{"compound": "Cu2HgSnS2Te2", "space_group": "Fmm2, orthorhombic", "method": "HISS", "cell volume [Å³]": 816.7, "number of atoms in the cell": 32, "volume per atom [Å³]": 25.52}
{"compound": "cadmium dolomite (MgCdC2O6)", "method": "DFT-PBE", "cell volume V (hexagonal axes) [Å³]": 321.5, "number of formula units Z": 3}
{"compound": "Heusler LuPd2In", "space_group": "Fm-3m, cubic", "method": "DFT-r2SCAN", "unit-cell volume (16 atoms) [Å³]": 295.8}
{"compound": "Hf5Ge3", "space_group": "P63/mcm, hexagonal", "method": "DFT-r2SCAN", "volume of the conventional unit cell (Z = 2) [Å³]": 301.8}
{"compound": "Bi4TeSe5", "space_group": "Cm, monoclinic", "method": "PET-MAD-S 1.6+D3(BJ) (machine-learned potential)", "unit cell volume [Å³]": 595.6, "number of formula units Z": 2, "volume per atom [Å³]": 29.78}
{"compound": "SrFeAsF", "space_group": "P4/nmm, tetragonal", "method": "DFT-r2SCAN", "unit cell volume [Å³]": 146.9, "number of atoms in the cell": 8}
{"compound": "Ca4PAsI2", "space_group": "C2/m, monoclinic", "method": "PET-MAD-S 1.6 (machine-learned potential)", "cell volume V [Å³]": 486.7, "number of atoms in the cell": 16}
{"compound": "NaO2Cl", "space_group": "C2/c, monoclinic", "method": "r2SCAN+rVV10", "unit-cell volume [Å³]": 227.1, "number of atoms in the cell": 16}
{"compound": "Sr3In2O5Te", "space_group": "P4/mmm, tetragonal", "method": "DFT-HSE06", "unit cell volume [Å³]": 199.6, "number of atoms in the cell": 11}
{"compound": "Fe5IrSi2", "space_group": "P-4m2, tetragonal", "method": "SevenNet-l3i5 (machine-learned potential)", "cell volume V [Å³]": 90.87, "number of formula units Z": 1, "volume per atom [Å³]": 11.36}
{"compound": "Ba2P", "space_group": "I4/mmm, tetragonal", "method": "PET-MAD-S 1.6 (machine-learned potential)", "unit cell volume (Z = 4) [Å³]": 423.2}
{"compound": "In2BiSe", "space_group": "R-3m, rhombohedral", "method": "DFT-PBEsol", "unit cell volume (hexagonal axes, 12 atoms) [Å³]": 325.1}
{"compound": "CdZn5S5Se", "space_group": "P3m1, trigonal", "method": "DFT-r2SCAN", "cell volume [Å³]": 252.1, "number of atoms in the cell": 12}
{"compound": "SmAuPb", "space_group": "P63/mmc, hexagonal", "method": "DFT-r2SCAN", "conventional cell volume [Å³]": 153.2, "number of atoms in the cell": 6}
{"compound": "Y4AsP2Te", "space_group": "Cmmm, orthorhombic", "method": "DFT-HSE06", "cell volume V (Z = 2) [Å³]": 394.3}
{"compound": "Hf2SSe3", "space_group": "Pmn21", "method": "rVV10", "conventional cell volume [Å³]": 304.7, "number of formula units Z": 2}
{"compound": "MgMo5Se8", "space_group": "F-43m, cubic", "method": "r2SCAN+SOC", "unit cell volume (56 atoms) [Å³]": 1208, "volume per atom [Å³]": 21.58}
{"compound": "vacancy-ordered double perovskite Cs2SnCl6", "method": "DFT-PBEsol", "unit-cell volume (Z = 4) [Å³]": 1112, "volume per atom [Å³]": 30.88}
{"compound": "La4GeP2", "space_group": "I-42d, tetragonal", "method": "r2SCAN+rVV10", "volume of the conventional unit cell (Z = 4) [Å³]": 756.8}
{"compound": "PN2F5", "space_group": "P1", "method": "SCAN+rVV10", "cell volume [Å³]": 115.6, "number of formula units Z": 1}
{"compound": "ordered Cu2Zn0.5Cd0.5GeS2Te2", "space_group": "P1, triclinic", "method": "MACE-MPA-0 (machine-learned potential)", "unit-cell volume [Å³]": 385.6, "number of atoms in the cell": 16}
{"compound": "GdSbTe", "space_group": "P4/nmm, tetragonal", "method": "r2SCAN+rVV10", "unit cell volume (Z = 2) [Å³]": 169.9}
{"compound": "InCrVF6", "space_group": "P312, trigonal", "method": "r2SCAN+U", "cell volume (Z = 1) [Å³]": 147.4, "volume per atom [Å³]": 16.38}
{"compound": "Cr2O5", "space_group": "Pnma", "method": "r2SCAN+U", "cell volume (Z = 4) [Å³]": 352.0}